First-principles data

orthorhombic CaCl2 [Pnnm] was studied in AM05, where its unit-cell volume (Z = 2) equals 170.5 Å³.

SrCaSSe [#160] was studied in SCAN+rVV10, where its unit-cell volume (hexagonal axes) equals 319.0 Å³ and its number of atoms in the cell equals 12.

Within DFT-PBE, RbAgI2 [#164] is found to have a unit-cell volume of 154.7 Å³ and a number of atoms in the cell of 4.

Within DFT (r2SCAN), RbLiNd2Mo4O16 [#15] is found to have a unit-cell volume (96 atoms) of 1356 Å³ and a volume per atom of 14.13 Å³.

Within DFT-PBEsol, TiNbGaC [Pm] is found to have a unit-cell volume (Z = 2) of 109.7 Å³ and a volume per atom of 13.71 Å³.

Within AM05, CdHg3STe3 [#38] is found to have a unit-cell volume of 532.0 Å³ and a number of formula units Z of 2.

Within PET-OMat-S (machine-learned potential), Hf2PdAu3 [#99] is found to have a unit-cell volume (6 atoms) of 109.4 Å³.

Within DFT-PBE, TaNb2WGe4 [#160] is found to have a unit-cell volume (hexagonal axes) of 431.1 Å³ and a number of formula units Z of 3.

CsK5S6 [#38] was studied in DFT (r2SCAN), where its unit-cell volume (24 atoms) equals 770.3 Å³ and its volume per atom equals 32.10 Å³.

Rh3Al5 [P-6m2] was studied in rSCAN, where its unit-cell volume (Z = 1) equals 116.5 Å³.

In2AlN3 [#156] was studied in N12, where its unit-cell volume equals 81.36 Å³ and its number of atoms in the cell equals 6.

HfCoNiIn [#119] was studied in DFT (r2SCAN), where its unit-cell volume (Z = 2) equals 122.6 Å³.